First-principles data

At the HSE06 hybrid DFT level, the (11-1) surface of Cs3PuO4(OH)2·3H2O in C2/c (ending in H over 2 Cs, from the bulk band edges) shows a surface electron affinity of 1.96 eV. At the HSE06 hybrid DFT level, the (010) facet of ScVO4 in P2/c, no. 13 (15.6-Å-thick slab) shows a surface electron affinity of 4.75 eV. According to HSE06 hybrid DFT, the (11-20) surface of Ge3Si6C in R3m (3.7 Å film) has a surface electron affinity of 4.40 eV. According to HSE06 hybrid DFT, the (010) facet of Ba4PdTaO8 in Cmmm, no. 65 (2 O termination above 2 Ba, from the bulk band edges) has a surface electron affinity of 1.10 eV. At the r2SCAN meta-GGA level, the (10-10) surface of Ba12Cl5F19 in P-62m (ending in F over BaF, from the bulk band edges) shows a surface electron affinity of -0.04 eV. At the r2SCAN meta-GGA level, the (110) facet of Y3AlO6 in Cmc21, no. 36 (O termination above Y, O and Al, from the bulk band edges) shows a surface electron affinity of 0.36 eV. At the r2SCAN meta-GGA level, the (010) facet of Cs2Li2GeO4 in P-1, no. 2 (CsO termination above Li, from the bulk band edges) shows a surface electron affinity of -0.98 eV. According to HSE06 hybrid DFT, the (001) facet of HfGeO4 in I41/a, no. 88 (2 O termination above HfGe, from the bulk band edges) has a surface electron affinity of 2.64 eV.